SnSiO4 (#20) by SevenNet-l3i5 (machine-learned potential) => unit cell volume 420.1 Å³, number of formula units Z 4, volume per atom 17.51 Å³
BaSrCa2Zn2Te6 (#38) by MS-PBEl => conventional cell volume 818.0 Å³, number of atoms in the cell 24